Calculated properties

monoclinic HfZrZnN [#12], superlattice with 2/2 periodicity / SG4 / density of states within about 0.4 eV of the Fermi energy: 0.429 states/eV per atom
orthorhombic CaNb2S4 [#57] / r2SCAN shifted to the HSE06 gap / theoretical onset energy in excess of the band gap E_g: 0.67 eV / direct optical absorption onset E_onset at 10 μm⁻¹: 2.03 eV / theoretical maximum power conversion efficiency of a 0.5 μm thick solar cell from direct absorption: 16.1 %
trigonal CsLiZrF6 [#149], under biaxial strain of -1.5% in the (0001) plane / GW (G0W0 from r2SCAN) / theoretical band gap: 10.73 eV
cubic Ca3Al2Si3O12 [#230] / HSE06 hybrid DFT / theoretical band gap: 7.07 eV
Pt4Cu2Al9 [P-1], Ag substituting for Cu, 1 in 4 / DFT-LDA (remark: doubtful: it includes the strain energy of another functional's geometry) / energy of substitution: 0.45 eV
amorphous Hf77Si9Zr9Ta5 oxide / r2SCAN+rVV10 (remark: a learned potential made the glass; this method failed its lab check; its conductivities tend to be low) / Allen-Feldman thermal conductivity at 600 K: 0.997 W/mK
orthorhombic BaNi5Sb3 [#63] / r2SCAN meta-GGA / absorptive part of the interband relative permittivity at 3 eV: 6.5 / absorptive part of the interband relative permittivity at 5 eV: 7.5
tetragonal CaCu4Al8 [#139], (310) surface plane / r2SCAN meta-GGA / γ_surf: 1.28 J/m2